GAM run on LaPd4Zn [#65] finished: volume of the unit cell = 232.5 Å³, number of formula units Z = 2, volume per atom = 19.37 Å³
DFT-r2SCAN run on Mg4MnCd3S4Te4 [#8] finished: unit cell volume (Z = 2) = 908.2 Å³
PET-MAD-S 1.6+D3(BJ) (machine-learned potential) run on orthorhombic SiS2 [#72] finished: conventional cell volume (12 atoms) = 295.7 Å³
DFT-r2SCAN run on KNi34Zn23GaGe5 [Cmmm] finished: volume of the unit cell = 1518 Å³, number of formula units Z = 2, volume per atom = 11.86 Å³
DFT-r2SCAN run on Mg4ZrN4 [#13] finished: unit-cell volume (18 atoms) = 234.5 Å³
DFT-r2SCAN run on Rb3GaAs2 [#72] finished: unit cell volume (Z = 4) = 835.7 Å³
SevenNet-l3i5+D3(BJ) (machine-learned potential) run on Li2ZrCl6 [#148] finished: unit-cell volume (hexagonal axes) = 600.3 Å³, number of formula units Z = 3, volume per atom = 22.23 Å³
DFT-r2SCAN run on Ir8Pd [#139] finished: conventional cell volume = 256.9 Å³, number of formula units Z = 2
DFT-r2SCAN run on CrCoNi3B5 [#38] finished: volume of the unit cell = 317.2 Å³, number of atoms in the cell = 40
r2SCAN+rVV10 run on ZnGa2SnN4 [#31] finished: volume of the conventional unit cell = 197.1 Å³, number of formula units Z = 2
DFT-PBEsol run on Ba4BiSb [#107] finished: unit-cell volume (12 atoms) = 508.5 Å³, volume per atom = 42.38 Å³
DFT-r2SCAN run on Ba3Ru2O6(O2)3 [#12] finished: cell volume V = 596.4 Å³, number of atoms in the cell = 34